{"formula": "tetragonal CdZn3Se4", "sg": "P-4m2", "case": "interstitial zinc", "xc": "r2SCAN+rVV10 with HSE06 band edges", "remark": "further charges may be stable", "zero-phonon line (ZPL) for hole capture at q = 0 [eV]": 1.67, "lattice relaxation energy for hole capture by the 0 charge state [eV]": 0.45, "mean energy of the phonons coupled to hole capture by a centre of charge 0 [meV]": 21, "lower limit of the Huang-Rhys parameter for hole capture at q = 0": 21.5, "classical barrier for nonradiative hole capture in charge state 0 [eV]": 0.85, "photoluminescence peak energy for radiative recombination of a valence-band hole with the defect in charge state 0 [eV]": 1.23}
{"formula": "tetragonal Mo2RuB2", "sg": "P4/mbm", "case": "(201) surface plane", "xc": "r2SCAN", "γ_surf [J m-2]": 2.6}
{"formula": "Au on c-BN(001)", "xc": "r2SCAN with HSE06 band edges", "remark": "this method failed its lab check", "n-type Schottky barrier height [eV]": 3.03, "p-type Schottky barrier height [eV]": 2.75}
{"formula": "FeIn17Mo3O36", "sg": "P1", "case": "(001) surface", "xc": "r2SCAN", "γ_surf [J m-2]": 0.7}